{"formula": "SnTe2", "sg": "P3m1", "xc": "r2SCAN", "−Re(ε)/Im(ε) at a wavelength of 250 nm": 0.72, "reflectivity R(λ = 250 nm) [%]": 48, "T_vis (daylight, 10 nm thick film) [%]": 14, "polarization contrast in reflectance at 250 nm [points]": 9}
{"formula": "BeAlB", "sg": "F-43m", "xc": "r2SCAN", "−Re(ε)/Im(ε) at a wavelength of 250 nm": 0.41, "reflectivity R(λ = 250 nm) [%]": 71, "T_vis (daylight, 10 nm thick film) [%]": 63, "polarization contrast in reflectance at 250 nm [points]": 0}